Task: estimate the r2SCAN+rVV10 result for La8As4P3S (R-3m).
Answer: stiffness matrix element C11 135 GPa, stiffness matrix element C12 40.2 GPa, stiffness matrix element C13 53.9 GPa, stiffness matrix element C33 121 GPa, stiffness matrix element C44 61.1 GPa and stiffness matrix element C14 -19.2 GPa

Q: What does r2SCAN+rVV10 give for Ba8Rh3Pd (R-3m)?
A: The stiffness matrix element C11 is 32.9 GPa, the stiffness matrix element C12 is 12.4 GPa, the stiffness matrix element C13 is 8.9 GPa, the stiffness matrix element C33 is 10.3 GPa, the stiffness matrix element C44 is 5.8 GPa and the stiffness matrix element C14 is 2.0 GPa.

Q: What does DFT (r2SCAN) give for Y6C3Te2 (C2/m)?
A: The stiffness matrix element C46 is 11.2 GPa.

Task: estimate the r2SCAN+rVV10 result for Sn2OF2 (P21/m) (remark: elastically unstable).
Answer: stiffness matrix element C44 -7.4 GPa, stiffness matrix element C55 10.4 GPa, stiffness matrix element C66 11.9 GPa, stiffness matrix element C15 -6.2 GPa, stiffness matrix element C25 -9.6 GPa and stiffness matrix element C35 -5.3 GPa